First-principles data

Calculations on TaGa3 (I4/mmm) with GGA-PBE yield a cell volume (8 atoms) of 128.5 Å³. Calculations on rock salt HfN (Fm-3m, no. 225) with GGA-PBE yield a volume of the unit cell (8 atoms) of 92.10 Å³. Calculations on Pb$_{3}$CdS$_{2}$Se$_{2}$ (R-3m, no. 166) with PET-OMat-S (machine-learned potential) yield a unit cell volume (hexagonal axes, Z = 3) of 642.4 Å³. With SOGGA11, we obtain for Co2PtNi (P4/mmm) a unit cell volume (4 atoms) of 50.40 Å³. Calculations on L12 PtNi$_{3}$ (Pm-3m, no. 221) with LDA yield a conventional cell volume of 45.38 Å³ and a number of formula units Z of 1. Calculations on SrAg2GaS4 (I-42m) with MACE-MPA-0 (machine-learned potential) yield a unit cell volume of 356.0 Å³ and a number of formula units Z of 2. With r²SCAN, we obtain for SrCaSi$_{4}$ (I-4m2, no. 119) a cell volume of 259.1 Å³ and a number of formula units Z of 2. With r²SCAN, we obtain for KNaSnSi3As6 (P-1) a volume of the conventional unit cell of 1237 Å³, a number of formula units Z of 4 and a volume per atom of 25.77 Å³. Calculations on B$_{4}$P$_{3}$N (Imm2, no. 44) with rVV10 yield a cell volume V of 238.7 Å³, a number of formula units Z of 2 and a volume per atom of 14.92 Å³. With r²SCAN, we obtain for Hf$_{10}$Ta$_{6}$C$_{15}$ (Im-3m, no. 229) a cell volume V (62 atoms) of 760.1 Å³ and a volume per atom of 12.26 Å³. Calculations on TaMo$_{4}$Sb$_{4}$ (I4/m, no. 87) with r²SCAN yield a cell volume (18 atoms) of 360.0 Å³. With PET-MAD-S 1.6 (machine-learned potential), we obtain for In$_{2}$Ga$_{3}$Al$_{2}$P$_{7}$ (R3m, no. 160) a unit cell volume (hexagonal axes, 42 atoms) of 917.7 Å³. With r²SCAN+D3(BJ), we obtain for ordered NaCl$_{0.75}$Br$_{0.25}$ (Pm-3m, no. 221) a volume of the conventional unit cell of 180.2 Å³ and a number of atoms in the cell of 8. Calculations on layered LiRhO$_{2}$ with MACE-MPA-0 (machine-learned potential) yield a volume of the conventional unit cell (hexagonal axes) of 117.4 Å³ and a number of atoms in the cell of 12. Calculations on Tl3Ni2F7 (Cmmm) with r²SCAN+U+rVV10 yield a unit cell volume of 357.6 Å³ and a number of atoms in the cell of 24. Calculations on ScTaO$_{4}$ (I-4m2, no. 119) with r²SCAN yield a unit cell volume (Z = 2) of 157.8 Å³. With r²SCAN, we obtain for EuRuB$_{4}$ (Pbam, no. 55) a cell volume V of 250.8 Å³ and a number of formula units Z of 4. With vdW-DF3-opt2, we obtain for LiRuSe3 (R-3) a cell volume (hexagonal axes, Z = 6) of 584.9 Å³. Calculations on BaTh2Ir3 (Cmcm) with GGA-PBE yield a unit-cell volume (Z = 4) of 610.6 Å³. Calculations on AgIO$_{3}$ (P2$_{1}$3, no. 198) with r²SCAN yield a cell volume V (Z = 4) of 326.8 Å³ and a volume per atom of 16.34 Å³. With PET-OMAD-S (machine-learned potential), we obtain for TiZr$_{5}$N$_{5}$ (C2/m, no. 12) a unit cell volume of 273.1 Å³ and a number of atoms in the cell of 22. Calculations on triclinic rubrene (C$_{42}$H$_{28}$) with HSE06+D3 yield a cell volume V (Z = 1) of 671.7 Å³. With r²SCAN+rVV10, we obtain for RhNbF$_{8}$ (P-1, no. 2) a cell volume (Z = 2) of 272.6 Å³ and a volume per atom of 13.63 Å³. With GGA-PBE, we obtain for CsSbSe2 (P2/c) a unit cell volume (Z = 4) of 675.8 Å³ and a volume per atom of 42.24 Å³. With MEAM (force field), we obtain for LiMg$_{2}$ (R32, no. 155) a volume of the unit cell (hexagonal axes, 18 atoms) of 396.4 Å³. Calculations on Ta$_{3}$HfC$_{4}$ (Pmmm, no. 47) with SOGGA yield a unit cell volume of 89.27 Å³ and a number of formula units Z of 1. With MACE-MPA-0 (machine-learned potential), we obtain for CdGeAs$_{4}$O$_{2}$ (P-6m2, no. 187) (remark: doubtful: it relaxed to a cell whose proportions differ from the given one's by over 8%) a unit-cell volume (8 atoms) of 153.8 Å³. Calculations on Mg$_{2}$LaPd$_{2}$ (Fmmm, no. 69) with optB88-vdW yield a conventional cell volume of 432.6 Å³ and a number of formula units Z of 4. With r²SCAN, we obtain for Zr$_{2}$CSn MAX phase a volume of the conventional unit cell of 144.7 Å³ and a number of formula units Z of 2. With GGA-PBEsol, we obtain for TiMo$_{3}$N$_{4}$ (P6$_{3}$/mmc, no. 194) a volume of the unit cell (Z = 2) of 155.3 Å³. With GGA-PBEsol, we obtain for Hf3ZrN4 (P-6m2) a volume of the unit cell of 92.08 Å³ and a number of formula units Z of 1. Calculations on ThCoH$_{4}$ (P2$_{1}$/m, no. 11) with r²SCAN yield a unit cell volume (12 atoms) of 112.0 Å³.